Calculated properties

Formula & Symmetry & System & Theory & Remark & Result \\
\hline
CsKS2H2 & Pm & - & r²SCAN+rVV10 & - & field gradient Vzz (Cs) 1.37 ×10²¹ V/m²; field gradient's asymmetry (Cs) 0.81; quadrupole coupling size (Cs) 0.114 MHz; highest NQR line (Cs) 0.023 MHz; field gradient Vzz (K) 0.44 ×10²¹ V/m²; field gradient's asymmetry (K) 0.55 \\
CaZnGa intermetallic & P63/mmc & - & r²SCAN & - & energy of formation -0.46 eV per atom \\
Ag2MnGeS4 & I-4 & - & r²SCAN and HSE06 & - & elastic constant (C16) -0.1 GPa \\
BaPt2Al2 intermetallic & I4/mmm & - & r²SCAN & - & volume 21.7 Å³ per atom \\
2H-TaSe2 & P63/mmc & +3.38% shear strain between [1-100] and [0001] & rev-vdW-DF2 & without LO-TO splitting & top optical phonon 259 cm⁻¹ \\
rubidium potassium uranium telluride Rb3KU2Te6 & C2/m & - & HSE06 & - & calculated band gap 1.63 eV \\
francium calcium magnesium fluoride Fr4CaMg3F12 & R-3m & - & HSE06 & - & calculated least direct gap 8.47 eV; calculated band gap with spin-orbit coupling 7.95 eV; calculated least direct gap with spin-orbit coupling 7.95 eV \\
ScHfAg & Cmcm & - & r²SCAN & - & elastic constant (C11) 126 GPa; elastic constant (C12) 80.0 GPa; elastic constant (C13) 53.0 GPa; elastic constant (C22) 157 GPa; elastic constant (C23) 63.9 GPa; elastic constant (C33) 156 GPa \\
ZrCo4Pd intermetallic & F-43m & - & r²SCAN + SOC & - & orbital moments (spins along a, Zr) -0.013 μB; orbital moments (spins along a, Co) 0.082 μB; orbital moments (spins along a, Pd) 0.018 μB \\
ordered LaGa2.5Al0.5 & Amm2 & - & r²SCAN & - & elastic constant (C44) 32.2 GPa; elastic constant (C55) 53.8 GPa; elastic constant (C66) 64.9 GPa \\
NdBi(PO4)2 & I-4m2 & - & r²SCAN shifted to the HSE06 gap & - & refractive index at long wavelengths 1.86; electronic permittivity 3.44; refractive index at 589 nm 1.88; birefringence at long wavelengths 0.092; birefringence at 589 nm 0.095; Abbe number 44 \\
MgSc2Se4 (magnesium scandium selenide) & I-42m & - & GAM & - & volume 31.3 Å³ per atom \\
MgY6Si2S14 & P3 & - & r²SCAN & signs depend on the cell's orientation & second-harmonic coefficient (d33) -3.86 pm/V; second-harmonic coefficient (d22) -0.23 pm/V; second-harmonic coefficient (d11) -0.20 pm/V; second-harmonic coefficient (d31) -0.18 pm/V \\
hafnium aluminum phosphide Hf6AlP2 & I4/mmm & - & r²SCAN+rVV10 & - & volume 20.1 Å³ per atom \\
Mg2Au8Al intermetallic & Immm & - & r²SCAN & - & states at Fermi level with spin-orbit coupling 0.28 per eV per atom \\
potassium sodium manganese chloride K2NaMnCl6 & I4/m & - & r²SCAN+U+rVV10 & - & mean spins with what they induce (Mn) 4 μB \\
calcium metagermanate garnet & - & - & r²SCAN & - & elastic constant (C16) 14.5 GPa \\
Nb11Ru & Immm & - & GFN1-xTB (tight binding) & - & lowest optical phonon at the zone centre (negative if imaginary) 71.01 cm⁻¹ \\
SrAl2SiS6 & C2/c & (131) surface, ending in S over Sr & r²SCAN+rVV10 & - & filled surface states above valence top 0.63 eV; tensile surface stress averaged over directions 0.2 N/m \\
K4PdP2S8 & P-1 & - & r²SCAN+rVV10 and r²SCAN & - & electron Frohlich coupling 4.83; electron polaron binding 119 meV; mean longitudinal polar phonon 22 meV \\
yttrium scandium tin nitride Y2Sc2Sn2N & I4/mmm & - & r²SCAN & - & electrons per atom (filled shells, Sn 5p) 3.3; band centre from the Fermi level (filled shells, Sn 5p) -2.29 eV; electrons per atom (filled shells, N 2p) 4.2; band centre from the Fermi level (filled shells, N 2p) -4.22 eV \\
In4AlP3Sb2 & Imm2 & - & PET-MAD-S 1.6 (machine-learned potential) & - & volume 28.0 Å³ per atom \\
Cu2Sr3BaAs2O2 & Pm & - & AM05 & doubtful: it includes the strain energy of another functional's geometry & energy of formation -1.38 eV per atom \\
rutile (titanium dioxide) & - & Mg_Ti-F_O associate & r²SCAN & sensitive to the host's soft mode & binding energy (positive if they attract) (F_O(+1) + Mg_Ti(-2) → F_O–Mg_Ti(-1)) 0.22 eV \\
spinel Sc2ZnS4 & - & at 300 K & r²SCAN & - & lattice thermal conductivity 9.0 W/(m K); isotopically pure lattice thermal conductivity 9.1 W/(m K); lattice thermal conductivity in 100 nm grains 4.2 W/(m K); lattice thermal diffusivity 5.0 mm²/s; isochoric heat capacity 1.81 MJ/(m³ K); heat capacity weighted anharmonic linewidth percent of frequency 1.5 \\
CaTe2O5 & P21/c & C_O, site 4e at 0.48 0.61 0.09, in the growth that favours it most & r²SCAN with HSE06 band edges & further charges may be stable & formation energy with Fermi level at valence band top (charge -2) 11.84 eV \\
potassium gold cobalt oxide K2AuCoO4 & Amm2 & (010) surface, 6.6 Å film & r²SCAN & - & net moment 0.25 μB per atom \\
Sr6CaZr(BO3)6 & R-3 & Li on Sr's site, in the growth that favours it most & r²SCAN with HSE06 band edges & further charges may be stable & formation energy with Fermi level at valence band top (charge 0) 1.62 eV; formation energy with Fermi level at valence band top (charge -1) 3.26 eV \\
barium calcium chromium oxide BaCaCr2O8 & P-3m1 & n-type carriers & r²SCAN + SOC & - & Seebeck coefficient at 600 K (doping 1e+18 per cm³) -831 μV/K; Seebeck coefficient at 600 K (doping 1e+19 per cm³) -633 μV/K; Seebeck coefficient at 600 K (doping 1e+20 per cm³) -434 μV/K; Seebeck coefficient at 600 K (doping 1e+21 per cm³) -237 μV/K \\
Zn2Au2Cs2TeSe3 & Cm & - & LDA & doubtful: it includes the strain energy of another functional's geometry & energy of formation -0.64 eV per atom \\
Sc6IrIn5 intermetallic & Immm & - & r²SCAN & - & plasma frequency 2.76 eV; rms Fermi velocity 3.07 ×10⁵ m/s; resistivity times mean free path 22.2 ×10⁻¹⁶ Ω m²; lowest plasma frequency 2.59 eV; highest plasma frequency 2.94 eV; resistivity times mean free path along best axis 20.3 ×10⁻¹⁶ Ω m² \\
rubidium vanadium bromide Rb2VBr5 & I4mm & -0.8% uniaxial strain along [001] & SevenNet-l3i5 (machine-learned potential) & - & volume 38.2 Å³ per atom \\